Simulation summary

At the r2SCAN meta-GGA level, TeZr2 in Pnma (300 K) (remark: metallic, and in good metals electrons carry most of the heat; the lattice part leaves out scattering by electrons, so may be too high) shows a lattice thermal conductivity (a) of 3.1 W/(m K), a lattice thermal conductivity (b) of 5.7 W/(m K) and a lattice thermal conductivity (c) of 3.8 W/(m K).